Simulation summary

Fe8Pt (space group I4/mmm) | GGA-PBEsol | electronic mean free path λ at T = 300 K weighted by contribution to the current 13 nm | transport spin polarization P (majority minus minority) 73 %
Fe8Al (space group I4/mmm) | GGA-PBEsol | electronic mean free path λ at T = 300 K weighted by contribution to the current 6.7 nm | transport spin polarization P (majority minus minority) 60 %